| compound | symmetry | functional | remark | result |
|---|---|---|---|---|
| Ir6MoSn | P-6m2 | GGA-PBE | - | total magnetic moment 0.00 μB/formula unit |
| Ag2Cu3F8 | C2/m | PBEsol+U | - | magnetic moment 1.99 μB/formula unit |
| Cr6SiZn | P4/mmm | rMS-RPBEl | doubtful; another spin order may be lower | magnetic moment per formula unit 5.98 μB |
| Mg2Pd | I4/mmm | r²SCAN+rVV10 | - | net magnetic moment 0.00 μB/formula unit |
| GeN6Ti2W | R3 | r²SCAN | - | magnetic moment 0.00 μB per formula unit |
| CaGaO4Sc | R3m | r²SCAN | - | total spin moment per formula unit 0.00 μB |
| super-tetragonal BiFeO3 | - | GGA-PBEsol | not the ground state | total magnetic moment 4.71 μB per formula unit |
| AlNb3O6 | R3m | r²SCAN | the magnetic order is undecided | magnetic moment 0.4 μB per formula unit |
| HgSe2Sr | Pnma | r²SCAN+rVV10 | - | total spin moment 0.00 μB per formula unit |
| InNSZn | Pmn2_1 | r²SCAN+rVV10 | - | net magnetic moment per formula unit 0.00 μB |
| As3NaO12Th2 | Cc | r²SCAN | - | magnetic moment 0.00 μB per formula unit |
| K2NiF4-type CrO4Sr2 | - | DFT-LDA | other calculations of this phase find no net moment | net magnetic moment per formula unit 1.85 μB |
| FeMnSi2 | P2_1 | r²SCAN | - | net magnetic moment 3.14 μB per formula unit |
| Fe4LaSi2 | P4_2/mnm | r²SCAN | - | magnetic moment 9.73 μB/formula unit |
| Ho2Ru2ScSi3 | Amm2 | r²SCAN | 4f moments left out | magnetic moment per formula unit 0.00 μB |
| CsF8KV2 | P4/nmm | PBE+U | - | magnetic moment 0.00 μB/formula unit |